First-principles data

| Formula | Space group | Functional | Result |
|---|---|---|---|
| RbW3Cl9 | P-3, No. 147 | r²SCAN+U | ⟨q_Bader⟩(Rb) 0.90 e; ⟨q_Bader⟩(W) 1.48 e; ⟨q_Bader⟩(Cl) -0.59 e |
| BiMn2OsO8 | Cmmm, No. 65 | r²SCAN+U | ⟨q_Bader⟩(Bi) 2.40 e; ⟨q_Bader⟩(Mn) 1.84 e; ⟨q_Bader⟩(Os) 2.52 e; ⟨q_Bader⟩(O) -1.08 e |
| La3Au2Sn2 | C2/m | r²SCAN | ⟨q_Bader⟩(La) 1.49 e; ⟨q_Bader⟩(Au) -1.09 e; ⟨q_Bader⟩(Sn) -1.15 e |
| CaCu2S2 | Pnma, No. 62 | r²SCAN | ⟨q_Bader⟩(Ca) 1.51 e; ⟨q_Bader⟩(Cu) 0.40 e; ⟨q_Bader⟩(S) -1.16 e |
| FrTl3Cl4 | Cmmm, No. 65 | r²SCAN+rVV10 | ⟨q_Bader⟩(Fr) 0.86 e; ⟨q_Bader⟩(Tl) 0.73 e; ⟨q_Bader⟩(Cl) -0.76 e |
| NdPtSb | P63mc, No. 186 | r²SCAN | ⟨q_Bader⟩(Nd) 1.68 e; ⟨q_Bader⟩(Pt) -1.33 e; ⟨q_Bader⟩(Sb) -0.35 e |
| orthorhombic Bi2Se3 | Pnma | r²SCAN+rVV10 | ⟨q_Bader⟩(Bi) 1.13 e; ⟨q_Bader⟩(Se) -0.75 e |
| TaMoGaC | P-6m2, No. 187 | r²SCAN | ⟨q_Bader⟩(Ta) 1.36 e; ⟨q_Bader⟩(Mo) 0.88 e; ⟨q_Bader⟩(Ga) -0.49 e; ⟨q_Bader⟩(C) -1.75 e |
| LuFe4B | P6/mmm, No. 191 | r²SCAN | ⟨q_Bader⟩(Lu) 1.59 e; ⟨q_Bader⟩(Fe) -0.19 e; ⟨q_Bader⟩(B) -0.85 e |
| Cs2Sc2PaS6 | C2/m, No. 12 | r²SCAN+rVV10 | ⟨q_Bader⟩(Cs) 0.82 e; ⟨q_Bader⟩(Sc) 1.88 e; ⟨q_Bader⟩(Pa) 2.24 e; ⟨q_Bader⟩(S) -1.27 e |
| ZrMn2Ge2 | I4/mmm, No. 139 | r²SCAN | ⟨q_Bader⟩(Zr) 1.55 e; ⟨q_Bader⟩(Mn) 0.28 e; ⟨q_Bader⟩(Ge) -1.05 e |
| C15H13ClN2O2 | Cc, No. 9 | r²SCAN+rVV10 | ⟨q_Bader⟩(C) 0.18 e; ⟨q_Bader⟩(H) 0.13 e; ⟨q_Bader⟩(O) -1.22 e; ⟨q_Bader⟩(N) -0.84 e; ⟨q_Bader⟩(Cl) -0.26 e |